We ran DFT (r2SCAN) on CsICl [#139] and found that its volume of the unit cell (12 atoms) is 554.0 Å³ and its volume per atom is 46.17 Å³.
We ran DFT (PBE) on WSnGe2O8 [#10] and found that its unit cell volume (Z = 1) is 135.0 Å³.
We ran rSCAN on RhPt [#123] and found that its unit cell volume (Z = 1) is 29.05 Å³.
When ZrPt2Ga [#194] is calculated with r2SCAN+SOC, the cell volume (Z = 2) is 137.4 Å³.
When Li5Mn2CoP2H6 [#12] is calculated with DFT (r2SCAN), the unit cell volume (Z = 2) is 340.5 Å³ and the volume per atom is 10.64 Å³.
When AgAu3C8 [#38] is calculated with rev-vdW-DF2, the unit cell volume is 307.6 Å³, the number of formula units Z is 2 and the volume per atom is 12.82 Å³.
We ran DFT (r2SCAN) on GaHfN2 [#8] and found that its unit cell volume is 1778 Å³, its number of formula units Z is 36 and its volume per atom is 12.35 Å³.
When YAgSe2 [#113] is calculated with PET-OMat-S+D3(BJ) (machine-learned potential), the conventional cell volume (8 atoms) is 187.8 Å³.